Calculated properties

DFT-r2SCAN predicts that Mg<sub>2</sub>Pt<sub>2</sub>Ge (C2/c) has an imaginary dielectric function ε<sub>2</sub> (interband only) at 0.5 eV of 33, an imaginary dielectric function ε<sub>2</sub> (interband only) at 0.75 eV of 25, an imaginary dielectric function ε<sub>2</sub> (interband only) at 1 eV of 24, an imaginary dielectric function ε<sub>2</sub> (interband only) at 1.25 eV of 21, an imaginary dielectric function ε<sub>2</sub> (interband only) at 1.5 eV of 23 and an imaginary dielectric function ε<sub>2</sub> (interband only) at 2 eV of 17.
r²SCAN+rVV10 gives In<sub>4</sub>BiTe<sub>2</sub> (C2/m) an imaginary dielectric function ε<sub>2</sub> (interband only) at 0.5 eV of 51, an imaginary dielectric function ε<sub>2</sub> (interband only) at 0.75 eV of 38, an imaginary dielectric function ε<sub>2</sub> (interband only) at 1 eV of 27, an imaginary dielectric function ε<sub>2</sub> (interband only) at 1.25 eV of 23, an imaginary dielectric function ε<sub>2</sub> (interband only) at 1.5 eV of 19 and an imaginary dielectric function ε<sub>2</sub> (interband only) at 2 eV of 15.
DFT-r2SCAN gives Ca2Cu5Zn12 (R-3m) an imaginary dielectric function ε<sub>2</sub> (interband only) at 0.5 eV of 161, an imaginary dielectric function ε<sub>2</sub> (interband only) at 0.75 eV of 97, an imaginary dielectric function ε<sub>2</sub> (interband only) at 1 eV of 63, an imaginary dielectric function ε<sub>2</sub> (interband only) at 1.25 eV of 38, an imaginary dielectric function ε<sub>2</sub> (interband only) at 1.5 eV of 24 and an imaginary dielectric function ε<sub>2</sub> (interband only) at 2 eV of 11.
r²SCAN+rVV10 gives Sc<sub>5</sub>Te<sub>6</sub> (C2/m) an imaginary dielectric function ε<sub>2</sub> (interband only) at 0.5 eV of 28, an imaginary dielectric function ε<sub>2</sub> (interband only) at 0.75 eV of 7.0, an imaginary dielectric function ε<sub>2</sub> (interband only) at 1 eV of 3.1, an imaginary dielectric function ε<sub>2</sub> (interband only) at 1.25 eV of 2.2, an imaginary dielectric function ε<sub>2</sub> (interband only) at 1.5 eV of 3.1 and an imaginary dielectric function ε<sub>2</sub> (interband only) at 2 eV of 4.4.
DFT-r2SCAN predicts that TbIrIn (P-62m) has an imaginary dielectric function ε<sub>2</sub> (interband only) at 3 eV of 18 and an imaginary dielectric function ε<sub>2</sub> (interband only) at 5 eV of 8.6.
DFT-r2SCAN gives Ag<sub>2</sub>Sn (C2/m) an imaginary dielectric function ε<sub>2</sub> (interband only) at 0.5 eV of 83, an imaginary dielectric function ε<sub>2</sub> (interband only) at 0.75 eV of 70, an imaginary dielectric function ε<sub>2</sub> (interband only) at 1 eV of 50, an imaginary dielectric function ε<sub>2</sub> (interband only) at 1.25 eV of 34, an imaginary dielectric function ε<sub>2</sub> (interband only) at 1.5 eV of 24 and an imaginary dielectric function ε<sub>2</sub> (interband only) at 2 eV of 16.
DFT-r2SCAN gives NiPt<sub>2</sub>Zn (Cmmm) an imaginary dielectric function ε<sub>2</sub> (interband only) at 3 eV of 13 and an imaginary dielectric function ε<sub>2</sub> (interband only) at 5 eV of 5.7.
DFT-r2SCAN gives Cu<sub>9</sub>S<sub>8</sub> (Fm-3m) an imaginary dielectric function ε<sub>2</sub> (interband only) at 0.5 eV of 70, an imaginary dielectric function ε<sub>2</sub> (interband only) at 0.75 eV of 22, an imaginary dielectric function ε<sub>2</sub> (interband only) at 1 eV of 6.5, an imaginary dielectric function ε<sub>2</sub> (interband only) at 1.25 eV of 2.2, an imaginary dielectric function ε<sub>2</sub> (interband only) at 1.5 eV of 1.6 and an imaginary dielectric function ε<sub>2</sub> (interband only) at 2 eV of 2.4.
DFT-r2SCAN predicts that La<sub>2</sub>Ir<sub>2</sub>Si<sub>2</sub>B (C2/m) has an imaginary dielectric function ε<sub>2</sub> (interband only) at 0.5 eV of 42, an imaginary dielectric function ε<sub>2</sub> (interband only) at 0.75 eV of 28, an imaginary dielectric function ε<sub>2</sub> (interband only) at 1 eV of 20, an imaginary dielectric function ε<sub>2</sub> (interband only) at 1.25 eV of 15, an imaginary dielectric function ε<sub>2</sub> (interband only) at 1.5 eV of 16 and an imaginary dielectric function ε<sub>2</sub> (interband only) at 2 eV of 14.
DFT-r2SCAN predicts that C15 LaRu<sub>2</sub> (Fd-3m) has an imaginary dielectric function ε<sub>2</sub> (interband only) at 0.5 eV of 122, an imaginary dielectric function ε<sub>2</sub> (interband only) at 0.75 eV of 87, an imaginary dielectric function ε<sub>2</sub> (interband only) at 1 eV of 60, an imaginary dielectric function ε<sub>2</sub> (interband only) at 1.25 eV of 60, an imaginary dielectric function ε<sub>2</sub> (interband only) at 1.5 eV of 46 and an imaginary dielectric function ε<sub>2</sub> (interband only) at 2 eV of 28.
DFT-r2SCAN predicts that CrUS<sub>3</sub> (Pnma) has an imaginary dielectric function ε<sub>2</sub> (interband only) at 3 eV of 5.0 and an imaginary dielectric function ε<sub>2</sub> (interband only) at 5 eV of 8.1.
DFT-r2SCAN predicts that Ga<sub>2</sub>Al<sub>5</sub> (R-3m) has an imaginary dielectric function ε<sub>2</sub> (interband only) at 3 eV of 1.5 and an imaginary dielectric function ε<sub>2</sub> (interband only) at 5 eV of 0.32.